Computed values

SrIrN (space group P42/mmc)
functional: HSE
computed electronic band gap E_g with SOC included: 0.00 eV

antiperovskite Sr3BiN, Sr interstitial, under the most favorable growth conditions for the defect
functional: r2SCAN+rVV10 with HSE06 band edges
remark: further charges may be stable
charge-state +2 formation energy (E_F at the VB maximum): 1.77 eV
charge-state +1 formation energy (E_F at the VB maximum): 2.67 eV
charge-state 0 formation energy (E_F at the VB maximum): 3.59 eV

Fr2LiMnH6 (space group P-3m1)
functional: r2SCAN shifted to the HSE06 gap
long-wavelength refractive index: 1.77
electronic part of the relative permittivity (ε_el): 3.13
n at 589 nm: 1.81
optical anisotropy Δn in the long-wavelength limit: 0.002
double refraction for 589 nm light: 0.003
constringence: 26

Ti2VO6 (space group P42/mnm)
functional: PBEsol+DMFT
largest local d moment surviving at long times in the paramagnet: 0.936 Bohr magnetons
largest instantaneous d-shell magnetic moment: 1.534 Bohr magnetons

BaMnMoO6 (space group P312)
functional: r2SCAN+U
volume per atom: 14 Å^3/atom

Sb2F7 (space group P21/m), p-type transport
functional: r2SCAN+SOC
S (300 K, doping 1e+18 cm⁻³): 616 μV K⁻¹
S (300 K, doping 1e+19 cm⁻³): 419 μV K⁻¹
S (300 K, doping 1e+20 cm⁻³): 225 μV K⁻¹
S (300 K, doping 1e+21 cm⁻³): 74 μV K⁻¹

NaCuSnS3 (space group P21/m)
functional: r2SCAN shifted to the HSE06 gap
principal refractive index at 589 nm (26° from a): 2.42
index of refraction for b-polarized light (589 nm): 2.78
index of refraction at 589 nm for light polarized 44° from the c-axis: 4.00

FeNi5 (space group C2/m)
functional: r²SCAN
relative change in magnetic moment per unit volumetric strain, (dM/M)/(dV/V): 0.62
bulk modulus −V(∂P/∂V): 211 GPa